DFT results

r²SCAN+rVV10 predicts that Y2PdGe in #11 has a unit cell volume (8 atoms) of 182.0 Å³.
r2SCAN predicts that Cs2LiYF6 in #225 has a volume of the unit cell of 681.2 Å³, a number of formula units Z of 4 and a volume per atom of 17.03 Å³.
PBEsol gives RuAl2 in #139 a unit-cell volume of 82.07 Å³ and a number of atoms in the cell of 6.
HSE06 predicts that AlB2-type CrB2 has a volume of the conventional unit cell (3 atoms) of 23.76 Å³.
HSE06 gives monoclinic CuF2 a unit cell volume of 70.98 Å³, a number of atoms in the cell of 6 and a volume per atom of 11.83 Å³.
PBEsol predicts that In2ZnSnN4 in Pm has a unit cell volume (Z = 1) of 115.9 Å³ and a volume per atom of 14.48 Å³.
r²SCAN+D3(BJ)-ATM gives Mg2La2Sb2P in #139 a volume of the unit cell of 386.0 Å³ and a number of atoms in the cell of 14.
r²SCAN+U gives NaSr7Cu8O16 in I4/mmm a unit cell volume of 834.6 Å³, a number of atoms in the cell of 64 and a volume per atom of 13.04 Å³.